First-principles data

compound; space group; method; theoretical minimum vertical gap between the valence and conduction bands [eV]; theoretical E_gap with SO coupling [eV]
YTiO3F; C2/m; HSE06 hybrid DFT; 5.34; 5.27